Simulation summary

Calculations on Pt₂Cu₃Ga (space group No. 25) with r²SCAN yield an electronic density of states N(EF) with SO coupling of 0.26 per eV per atom.

With HSE, we obtain for H at an interstitial site (Hᵢ) in WMoSe₂S₂ (space group No. 187) an E(+/0) - E_VBM of 1.21 eV and an E_CBM - E(+/0) of 0.05 eV.

With r²SCAN, we obtain for PdPtGe (space group P-62m) a bulk elastic modulus of 188 GPa.

With HSE, we obtain for Y vacancy in CaY2O4 (space group Cmcm) an E(3+/2+) - E_VBM of 0.48 eV, an E_CBM - E(3+/2+) of 4.24 eV, an E(2+/+) - E_VBM of 0.87 eV, an E_CBM - E(2+/+) of 3.85 eV, an E(+/2−) - E_VBM of 1.26 eV and an E_CBM - E(+/2−) of 3.46 eV.

With GGA-PBEsol, we obtain for Ga₂Al₃PBi₄ (space group No. 160) a mean atomic volume of 29.3 A^3/atom.

Calculations on Cd₂SnSe₃S (space group No. 8) with PBEsol+D3(BJ) (remark: doubtful: it includes the strain energy of another functional's geometry) yield a heat of formation of -0.40 eV/atom.

Calculations on NiPdCuAl (space group No. 216) with r²SCAN yield a real part of the relative permittivity at 633 nm of -4.4 and an optical dielectric constant (imaginary part, 633 nm) of 14.

With r²SCAN, we obtain for MnAu₆Ga (space group No. 12) a size of the Ga NMR quadrupolar coupling CQ of 30.2 MHz and a highest-frequency Ga NQR line of 16.5 MHz.

Calculations on amorphous Al₂O₃-Nb₂O₅ (44 mol% Nb₂O₅, balance Al₂O₃) with r2SCAN+rVV10 (remark: a learned potential made the glass) yield a harmonic vibrational heat capacity per unit mass at 100 K of 0.203 J/g·K, a harmonic vibrational heat capacity per unit mass at 150 K of 0.329 J/g·K, a harmonic vibrational heat capacity per unit mass at 200 K of 0.434 J/g·K, a harmonic vibrational heat capacity per unit mass at 250 K of 0.517 J/g·K, a harmonic vibrational heat capacity per unit mass at room temperature of 0.581 J/g·K and a harmonic vibrational heat capacity per unit mass at 400 K of 0.668 J/g·K.

With r²SCAN, we obtain for ScGaO₃ (space group No. 15) a fixed-lattice dE_VBM/dT at room temperature of 0.41 meV/K, a zero-point renormalization of the valence band maximum at fixed lattice parameters of 306 meV and an electron–phonon renormalisation of the valence band maximum at room temperature with fixed lattice parameters of 367 meV.

With HSE, we obtain for a Sc-on-Cu antisite (Sc_Cu) in CuScHfS₄ (space group No. 74) (remark: further charges may be stable) an E(2+/+) - E_VBM of 0.87 eV, an E_CBM - E(2+/+) of 0.03 eV, an E(+/0) - E_VBM of 0.90 eV and an E_CBM - E(+/0) of 0.00 eV.

With r²SCAN, we obtain for Tl₂Cr₂VSe₆ (space group No. 12) a magnetization of 0.31 T and a spin polarization at the Fermi level of 77 %.

Calculations on spinel titanium disulfide with r2SCAN with spin–orbit coupling (remark: The undoped crystal's own electrons and holes change the coefficient by 10 μV/K or more up to 10¹⁹ per cm³ at 300 K, up to 10²⁰ at 600 K and up to 10²⁰ at 900 K, and the second set's often at heavier doping and lower temperature too. Those values, of which some even have their sign reversed, hang on the gap, and on giving electrons and holes the same relaxation time. r2SCAN usually makes a gap too narrow. HSE06 gives these bands a gap of 0.23 eV) yield an intrinsic S at room temperature (DOS scattering model) of -27 μV K⁻¹, an intrinsic S at T = 600 K (DOS scattering model) of -35 μV K⁻¹ and an intrinsic S at T = 900 K (DOS scattering model) of -30 μV K⁻¹.

With HSE, we obtain for a 2D sheet of CeH₂P₂O₆ an electron affinity (EA) of 4.35 eV.

Calculations on a disordered solid solution of Pt₃Ge₀.₅Al₀.₅ (space group No. 140) with r²SCAN yield a mean atomic volume of 15.0 A^3/atom.

With HSE, we obtain for Zn3Al2S6 (space group Cm) a theoretical smallest direct band-gap energy Eg,dir of 3.75 eV.

Calculations on Mohr's salt ((NH₄)₂Fe(SO₄)₂·6H₂O) with r2SCAN+U+rVV10 yield a net magnetization of 0.10 Bohr magnetons per atom.

Calculations on the (10-10) surface of Y3PdIn2Al3 (space group P-62m) (6.2 Å film) with GGA-PBEsol yield an electronic DOS in a window of about ±0.2 eV centered on the Fermi energy of 0.965 states/eV per atom.

With r²SCAN, we obtain for MgZr(BO₃)₂ (space group No. 148) a net magnetization of 0.00 Bohr magnetons per atom.

Calculations on YAuZn (space group No. 62) with r²SCAN yield an electronic density of states N(EF) with SO coupling of 0.56 per eV per atom.

With HSE06 with spin–orbit coupling, we obtain for holes in YPSe3S (space group P-1) a maximum power factor per unit relaxation time (PF/τ) at room temperature of 10 ×10¹⁰ W/(m K² s), a maximum power factor per unit relaxation time (PF/τ) at 600 K of 24 ×10¹⁰ W/(m K² s) and a maximum power factor per unit relaxation time (PF/τ) at 900 K of 35 ×10¹⁰ W/(m K² s).

Calculations on Sc₂Hf₆AsP₃ (space group No. 38) with TM yield an electronic DOS in a window of about ±0.4 eV centered on the Fermi energy of 0.631 states/eV per atom.

With r2SCAN and r2SCAN+rVV10, we obtain for gallium(II) sulfide (GaS) (space group No. 160) (remark: signs depend on the cell's orientation) an electronic EO coefficient r22^el of -1.90 pm/V, an electronic EO coefficient r33^el of 0.27 pm/V, an electronic EO coefficient r51^el of 0.10 pm/V and an electronic EO coefficient r13^el of 0.07 pm/V.

Calculations on GaAlS₃ (space group No. 9) with r²SCAN yield a powder SHG coefficient of 5.36 pm/V, a maximum SHG coefficient d for parallel pump and harmonic polarizations of 8.37 pm/V and a Miller δ of 0.087 pm/V.

Calculations on C₂₂H₂₄O₆S₂ (space group No. 2) with r2SCAN+rVV10 yield a C45 of 1.2 GPa, a C46 of 0.3 GPa and a C56 of 0.8 GPa.

With r²SCAN, we obtain for ZrFeAs (space group Pnma) a largest on-site spin moment (sphere-integrated) of 2.61 Bohr magnetons, an avg. spin splitting (VBM − 1 eV to VBM) of 0.086 eV, a mean spin-splitting energy over the first 1 eV of the unoccupied bands of 0.054 eV, a highest degree of spin polarisation of an electric current of 6 % and an energy difference E_non-AM − EAM between the most stable non-altermagnetic and altermagnetic orders of 15 meV per magnetic atom.

With GGA-PBEsol, we obtain for PtRhCuAl (space group No. 131) a lowest ω_opt(Γ) (< 0 if imaginary) of 70.23 cm-1, a 300 K lattice-scattering resistivity in the basal plane of 10.16 micro-ohm cm, a ρph(300 K) along c of 8.830 micro-ohm cm, a λ of 0.118 and an average distance an electron travels between collisions at room temperature of 22.69 nm.

Calculations on GeTe₃ (space group No. 25) with r2SCAN+rVV10 yield a ħω_p of 7.68 eV, a √⟨v_F²⟩ of 14.3 ×10⁵ m/s, a ρλ of 12.4 ×10⁻¹⁶ Ω m², a smallest intraband plasma frequency of 7.04 eV, a largest intraband plasma frequency of 8.11 eV and a product of resistivity and electron mean free path along the most favourable axis of 11.5 ×10⁻¹⁶ Ω m².

Calculations on clinokurchatovite (CaMgB₂O₅) with r2SCAN+U, scaled to measurement yield an Eem(Mn²⁺) from r²SCAN+U of 1.87 eV.

Calculations on YAu2Si2 (space group I4/mmm) with r2SCAN+SOC yield a heat of formation of -0.63 eV/atom.

Calculations on a substitutional In impurity at the Cd site (In_Cd) in brannerite-type cadmium metavanadate with r2SCAN with HSE06 band edges (remark: further charges may be stable) yield a ZPL (h⁺ capture at q = 0) of 2.92 eV, a relaxation energy E_rel (hole capture, initial charge 0) of 0.28 eV, a luminescence band maximum for radiative capture of a hole by the defect with charge 0 of 2.64 eV and a PL band width W(300 K) for hole capture by the 0 state of 0.28 eV.

With sX-LDA, we obtain for YMoN₃ (space group No. 63) a theoretical lowest direct band-gap energy E_dir of 1.451 eV.